## HfSnS4 (Pmmn)
DFT-PBEsol results
volume of the unit cell (Z = 2): 283.3 Å³
volume per atom: 23.61 Å³

## tetragonal TiPd₂Pt₉ (P4/mmm, #123)
DFT (r2SCAN) results
volume of the unit cell: 181.4 Å³
number of atoms in the cell: 12
volume per atom: 15.12 Å³

## tetragonal barium ferroniobate (Ba₂FeNbO₆) (P4/mmm, #123)
DFT-PBEsol results
volume of the unit cell (10 atoms): 131.8 Å³

## tetragonal Y₂RuGa₄Si₂ (I4/mmm, #139)
DFT (r2SCAN) results
volume of the unit cell (Z = 2): 340.4 Å³

## monoclinic Au₅Al₆O₁₂ (P2/m, #10)
DFT (r2SCAN) results
volume of the unit cell: 259.0 Å³
number of formula units Z: 1

## rhombohedral NaTlO (R3m, #160)
r²SCAN+rVV10 results
volume of the unit cell (hexagonal axes, Z = 3): 165.2 Å³

## hexagonal dimagnesium germanide (Mg₂Ge) (P6̄2m, #189)
PET-MAD-S 1.6 (machine-learned potential) results
volume of the unit cell (9 atoms): 177.4 Å³

## hexagonal HgCdSSe (P6₃mc, #186)
SCAN results
volume of the unit cell: 217.3 Å³
number of atoms in the cell: 8

## hexagonal Zr₄PtB₆ (P6̄m2, #187)
DFT (r2SCAN) results
volume of the unit cell: 130.3 Å³
number of formula units Z: 1
volume per atom: 11.85 Å³

## tetragonal CsNaMg₂As₂ (P4mm, #99)
DFT (r2SCAN) results
volume of the unit cell: 174.7 Å³
number of formula units Z: 1

## orthorhombic Sc₅SbSe₄ (Immm, #71)
DFT (r2SCAN) results
volume of the unit cell (Z = 2): 428.1 Å³

## MoTe2 (P-6m2)
rev-vdW-DF2 results
volume of the unit cell (Z = 1): 87.54 Å³

## monoclinic Rb₂LiCrI₆ (C2/m, #12)
r²SCAN+U+rVV10 results
volume of the unit cell (Z = 2): 744.6 Å³

## hexagonal hafnium disilicide (HfSi₂) (P6₂22, #180)
HISS results
volume of the unit cell (Z = 3): 142.8 Å³
volume per atom: 15.87 Å³

## orthorhombic La₂FeO₄ (Fmmm, #69)
DFT (r2SCAN) results
remark: not the ground state
volume of the unit cell (28 atoms): 387.1 Å³

## InBNBi (Cm)
PBE+D3(BJ) results
volume of the unit cell (Z = 2): 151.5 Å³

## tetragonal SnPbTe₂ (P4/mmm, #123)
PET-MAD-S 1.6 (machine-learned potential) results
volume of the unit cell: 135.4 Å³
number of atoms in the cell: 4

## rhombohedral Sb₁₄Te₁₃S₈ (R3̄, #148)
r²SCAN+rVV10 results
volume of the unit cell (hexagonal axes): 3132 Å³
number of formula units Z: 3
volume per atom: 29.83 Å³

## TiNbO4 (C2/m)
r²SCAN+U results
volume of the unit cell: 266.6 Å³
number of atoms in the cell: 24

## monoclinic Ho₄In₂O₉ (C2/m, #12)
DFT (r2SCAN) results
volume of the unit cell (Z = 2): 392.1 Å³

## hexagonal Y₃Rh₂Au₃ (P6̄2m, #189)
DFT-PBEsol results
volume of the unit cell: 160.6 Å³
number of formula units Z: 1

## SrAuP (I41md)
MACE-MPA-0 (machine-learned potential) results
volume of the unit cell: 283.0 Å³
number of atoms in the cell: 12

## monoclinic Ag₇Ga₆Te₁₃ (C2, #5)
DFT (r2SCAN) results
volume of the unit cell: 1597 Å³
number of formula units Z: 2

## hexagonal TiNiSi (P6₃mc, #186)
hybrid DFT (HSE06) results
volume of the unit cell (6 atoms): 78.90 Å³
volume per atom: 13.15 Å³

## cubic ScPdZnSn (F4̄3m, #216)
DFT-PBEsol results
volume of the unit cell: 278.5 Å³
number of atoms in the cell: 16

## tetragonal KNi₂Se₂ (I4/mmm, #139)
MACE-MPA-0 (machine-learned potential) results
volume of the unit cell: 198.1 Å³
number of formula units Z: 2

## zinc-blende tin monocarbide (F4̄3m, #216)
MACE-MPA-0 (machine-learned potential) results
volume of the unit cell (Z = 4): 128.6 Å³

## rhombohedral InGaAsP (R3m, #160)
DFT-PBEsol results
volume of the unit cell (hexagonal axes, 24 atoms): 582.7 Å³

## orthorhombic MnCo₁₀Ni (Pmm2, #25)
hybrid DFT (HSE06) results
remark: doubtful
volume of the unit cell: 146.9 Å³
number of formula units Z: 1

## double perovskite Ba₂MgMoO₆
r²SCAN+rVV10 results
volume of the unit cell (Z = 4): 525.2 Å³
volume per atom: 13.13 Å³

## rhombohedral NbRu₁₁ (R32, #155)
DFT-PBE results
volume of the unit cell (hexagonal axes): 506.0 Å³
number of atoms in the cell: 36

## tetragonal HgTl₂Cl₂ (I4/mmm, #139)
DFT-PBEsol results
volume of the unit cell: 344.4 Å³
number of atoms in the cell: 10